First-principles data

CMn2Si2Sr2 (C2/m)
functional: r2SCAN
remark: metallic, and in good metals electrons carry most of the heat
bulk over shear modulus: 1.21
longitudinal sound speed: 5.56 km/s
transverse sound speed: 3.48 km/s
mean sound speed: 3.84 km/s
Debye temperature: 426 K
minimum lattice thermal conductivity: 0.97 W/(m K)

GeSeSn2Te2 (P3m1), Vac_{Se}^0 (next to 3 Ge and 3 Sn), 48 atoms/cell
functional: optB86b-vdW
theoretical widest gap near the Fermi level: 0.240 eV
theoretical gap between filled and empty levels: 0.000 eV

K3PO4 (Pnma)
functional: HSE06
theoretical band gap: 5.82 eV

AuGaTe3(010) (P-1), t_film = 12.8 Å
functional: HSE06
surface ionization energy: 4.85 eV

CrH2MgO10P2V (P-1)
functional: r2SCAN+U
field gradient Vzz (Mg): -0.86 ×10²¹ V/m²
field gradient's asymmetry (Mg): 0.45
quadrupole coupling size (Mg): 4.12 MHz
highest NQR line (Mg): 1.19 MHz
field gradient Vzz (Cr): -1.21 ×10²¹ V/m²
field gradient's asymmetry (Cr): 0.96

Ni2CrVO6 (R3)
functional: r2SCAN+U
shear modulus: 88 GPa
Young's modulus: 228 GPa

La2N4Pu (Pbam)
functional: r2SCAN
hole mass (along c): 3.8 m_e

P2Te4Ti5 (R-3m)
functional: r2SCAN+rVV10
absorption of a small sphere in water (400 to 700 nm): 16 μm²/μm³
absorption of a small sphere in water (700 to 1350 nm): 5.6 μm²/μm³